Calculated properties

Compound & Space group & System & Theory & 50% thermal conductivity accumulation frequency at 100 nm grain size [cm-1] & 90% thermal conductivity accumulation frequency at 100 nm grain size [cm-1] \\
\hline
YBa$_{2}$S$_{3}$ & C2/m, #12 & at T = 300 K & r2SCAN+rVV10 & 58 & 97 \\
MgHgTe2 & I-42d & at 300 K & r2SCAN+rVV10 & 31 & 79 \\